4H-tin disulfide | optB88-vdW | cell volume V (6 atoms): 140.9 Å³
Zn2Sn2AsP2Sb in P1 | GGA-PBEsol | volume of the conventional unit cell (8 atoms): 199.5 Å³
Mg2CdSnSe4 in Fmmm, no. 69 | GGA-PBEsol | unit cell volume: 1439 Å³ | number of formula units Z: 8 | volume per atom: 22.48 Å³
Mg2MoWN4 in C2/m, no. 12 | GGA-PBEsol | unit cell volume: 307.3 Å³ | number of formula units Z: 4
W2CoCu in Pmm2 | AM05 | unit-cell volume: 52.36 Å³ | number of atoms in the cell: 4 | volume per atom: 13.09 Å³
Ba3BiSb2O9 in P-3m1, no. 164 | r²SCAN | cell volume (Z = 1): 234.5 Å³
MgZnO2 in Pmc21 | MACE-MPA-0+D3(BJ) (machine-learned potential) | volume of the conventional unit cell: 95.67 Å³ | number of formula units Z: 2
AlOF in Cmmm | r²SCAN | unit cell volume: 111.5 Å³ | number of formula units Z: 4 | volume per atom: 9.290 Å³
Ta18N17 in P-6m2, no. 187 | r²SCAN | cell volume: 387.4 Å³ | number of atoms in the cell: 35
NaLuS2 in R-3m | HSE06 | unit-cell volume (hexagonal axes, 12 atoms): 262.0 Å³
CoRh3Ga2 in P4/mmm | r²SCAN | unit cell volume (Z = 1): 79.74 Å³
Sr2IrNi in R3m, no. 160 | r²SCAN | cell volume (hexagonal axes): 369.1 Å³ | number of formula units Z: 3
Mo3Ni2Al4 in C222 | LDA | cell volume V: 245.8 Å³ | number of formula units Z: 2
LaYLu2O6 in P-3m1, no. 164 | SevenNet-0 (machine-learned potential) | unit cell volume: 155.6 Å³ | number of atoms in the cell: 10
C7H14CdN2O11P2 in P-1, no. 2 | r²SCAN+rVV10 | volume of the unit cell (74 atoms): 666.7 Å³
GeBiSbSe4 in R3m, no. 160 | LDA | unit cell volume (hexagonal axes): 524.6 Å³ | number of atoms in the cell: 21
Ti3CuAl2 in P2/m, no. 10 | EAM (force field) | volume of the conventional unit cell: 98.65 Å³ | number of formula units Z: 1
Mg2Cd2Zn2Se3S3 in P1, no. 1 | r²SCAN | unit cell volume (12 atoms): 289.2 Å³
3C-gallium phosphide | LDA | conventional cell volume (Z = 4): 157.1 Å³
Ta5Nb3Pt2 in Amm2 | HSE06 | unit-cell volume: 347.2 Å³ | number of formula units Z: 2
Ca2TiSnO6 in Amm2, no. 38 | GGA-PBEsol | cell volume V: 249.2 Å³ | number of formula units Z: 2
Li6GdAg3 in C2/m, no. 12 | r²SCAN | cell volume V: 753.2 Å³ | number of formula units Z: 4 | volume per atom: 18.83 Å³
NbN in Fm-3m | GGA-PBEsol | volume of the conventional unit cell (8 atoms): 83.86 Å³ | volume per atom: 10.48 Å³
HgGa2As2 in Cmmm | r²SCAN | unit cell volume: 208.1 Å³ | number of atoms in the cell: 10